We ran r²SCAN on WAl2 in Cmcm and found that its unit-cell volume (Z = 4) is 180.0 Å³. When tetragonal Cs<sub>2</sub>Hg<sub>6</sub>S<sub>7</sub> in P4<sub>2</sub>nm, no. 102 is calculated with BLYP, the unit cell volume (Z = 2) is 957.6 Å³. We ran r²SCAN+rVV10+SOC on rhombohedral Pb<sub>3</sub>Bi<sub>2</sub>Te<sub>6</sub> in R-3m, no. 166 and found that its cell volume V (hexagonal axes) is 1134 Å³ and its number of formula units Z is 3. We ran r²SCAN on tetragonal TiAu<sub>2</sub> in P4/nmm, no. 129 and found that its unit cell volume is 102.9 Å³ and its number of formula units Z is 2. We ran r²SCAN on monoclinic Li<sub>2</sub>TcN<sub>3</sub> in C2/m, no. 12 and found that its unit cell volume (Z = 4) is 219.6 Å³ and its volume per atom is 9.150 Å³. When Mg2CdZn3O6 in R3 is calculated with SevenNet-l3i5 (machine-learned potential), the unit cell volume (hexagonal axes) is 468.8 Å³, the number of formula units Z is 3 and the volume per atom is 13.02 Å³. When monoclinic Lu<sub>2</sub>WO<sub>6</sub> in P2/c, no. 13 is calculated with r²SCAN+rVV10, the unit cell volume is 424.8 Å³ and the number of atoms in the cell is 36. When Cr2BrCl5 in Cm is calculated with r²SCAN+rVV10, the unit cell volume is 366.4 Å³ and the number of atoms in the cell is 16. We ran vdW-DF on Pt2Si in I4/mmm and found that its volume of the conventional unit cell (Z = 2) is 99.63 Å³. We ran TPSS on rock-salt hafnium nitride in Fm-3m, no. 225 and found that its volume of the unit cell (Z = 4) is 92.73 Å³. We ran PBEsol+D3(BJ) on Mg2HgZn2O5 in R3m and found that its unit cell volume (hexagonal axes) is 377.4 Å³ and its number of formula units Z is 3. We ran GGA-PBEsol on MgLa2HfO6 in C2/m and found that its unit cell volume (Z = 2) is 258.7 Å³. When cubic CoAl<sub>7</sub> in Fm-3m, no. 225 is calculated with r²SCAN+rVV10, the volume of the unit cell is 466.7 Å³, the number of formula units Z is 4 and the volume per atom is 14.59 Å³. We ran HSE on hexagonal ordered Hf<sub>0.25</sub>Zr<sub>0.5</sub>Ti<sub>0.25</sub>N in P-6m2, no. 187 and found that its unit-cell volume is 89.45 Å³ and its number of atoms in the cell is 8. When orthorhombic AgTlS in Pnma, no. 62 is calculated with GGA-PBEsol, the volume of the conventional unit cell (12 atoms) is 275.7 Å³. When orthorhombic Ni<sub>2</sub>AgCuAl<sub>2</sub> in Amm2, no. 38 is calculated with EAM (force field) (remark: doubtful: it relaxed to a cell whose proportions differ from the given one's by over 8%), the unit cell volume is 199.5 Å³ and the number of atoms in the cell is 12.